Computed values

| compound | symmetry | case | method | calculated band gap [eV] |
|---|---|---|---|---|
| CdSnBi2 | Fm-3m | at 3 gigapascals | HSE06 | 0.00 |